First-principles data

At the r2SCAN level, Nb6AgBi in Pm-3 shows a shear modulus of 21 GPa and a Young's modulus of 60 GPa.

At the r2SCAN+rVV10 level, C10H8CdN6Se2 in P21/c shows a shear modulus of 4.8 GPa, a Young's modulus of 12.8 GPa, a Poisson ratio of 0.34, a density of 2.40 g/cm³, a hydrostatic bulk modulus of 13.2 GPa and a universal anisotropy index of 3.8.

At the r2SCAN level, Ba2MgRh4Sb3 in P-4m2 shows a shear modulus of 28.6 GPa, a Young's modulus of 77.6 GPa, a Poisson ratio of 0.36, a density of 7.85 g/cm³, a hydrostatic bulk modulus of 89.6 GPa and a universal anisotropy index of 0.61.

At the r2SCAN+rVV10 level, CuAu-I In0.5Al0.5As shows a shear modulus of 35.5 GPa, a Young's modulus of 90.7 GPa, a Poisson ratio of 0.28, a density of 4.80 g/cm³, a hydrostatic bulk modulus of 68.6 GPa and a universal anisotropy index of 0.58.

At the r2SCAN level, Sc3Ru2 in I4/mmm shows a shear modulus of 48.4 GPa, a Young's modulus of 126 GPa, a Poisson ratio of 0.30, a density of 6.11 g/cm³, a hydrostatic bulk modulus of 98.2 GPa and a universal anisotropy index of 0.63.

At the r2SCAN+rVV10 level, Rb6PdGe4Cl24 in C2/m shows a shear modulus of 6 GPa and a Young's modulus of 16 GPa.

According to r2SCAN, Y3AgAu2In3 in P-62m has a shear modulus of 37.6 GPa, a Young's modulus of 98.7 GPa, a Poisson ratio of 0.31, a density of 8.99 g/cm³, a hydrostatic bulk modulus of 86.9 GPa and a universal anisotropy index of 2.8.

According to r2SCAN, La4Ag2AuGa in R-3m has a shear modulus of 19.5 GPa, a Young's modulus of 52.6 GPa, a Poisson ratio of 0.35, a density of 7.90 g/cm³, a hydrostatic bulk modulus of 59.5 GPa and a universal anisotropy index of 0.44.

According to r2SCAN+rVV10, ordered K0.5Na0.5MgF3 in Fm-3m has a shear modulus of 52 GPa and a Young's modulus of 129 GPa.

At the r2SCAN level, Nb4CS5 in C2/m shows a shear modulus of 62.8 GPa, a Young's modulus of 153 GPa, a Poisson ratio of 0.22, a density of 5.19 g/cm³, a hydrostatic bulk modulus of 88.0 GPa and a universal anisotropy index of 0.45.

At the r2SCAN level, RbBiO3 in Fd-3m shows a shear modulus of 53 GPa and a Young's modulus of 134 GPa.

At the r2SCAN+rVV10 level, Ga4Bi3As in R3m shows a shear modulus of 26.7 GPa, a Young's modulus of 68.0 GPa, a Poisson ratio of 0.27, a density of 6.97 g/cm³, a hydrostatic bulk modulus of 49.5 GPa and a universal anisotropy index of 0.49.

According to r2SCAN, Y5Mg4Al in P4/mmm has a shear modulus of 29.8 GPa, a Young's modulus of 74.0 GPa, a Poisson ratio of 0.24, a density of 3.53 g/cm³, a hydrostatic bulk modulus of 47.5 GPa and a universal anisotropy index of 2.6.

According to r2SCAN, V13Ga3 in Amm2 has a shear modulus of 73.2 GPa, a Young's modulus of 188 GPa, a Poisson ratio of 0.28, a density of 6.57 g/cm³, a hydrostatic bulk modulus of 143 GPa and a universal anisotropy index of 0.22.

According to r2SCAN+rVV10, YSbSe3 in P21/m has a shear modulus of 15.8 GPa, a Young's modulus of 40.6 GPa, a Poisson ratio of 0.29, a density of 5.24 g/cm³, a hydrostatic bulk modulus of 28.5 GPa and a universal anisotropy index of 1.4.

At the r2SCAN+U level, LiCaCu3Ru3O12 in R-3 shows a shear modulus of 91 GPa and a Young's modulus of 234 GPa.